Computed values

rhombohedral ordered CaS0.5Te0.5 in R3m
functional: r2SCAN meta-GGA
volume of the unit cell (hexagonal axes): 446.4 Å³
number of atoms in the cell: 12
volume per atom: 37.20 Å³

orthorhombic O5Ta2 in Pmmn
functional: PET-OMat-S (machine-learned potential)
cell volume V: 198.0 Å³
number of atoms in the cell: 14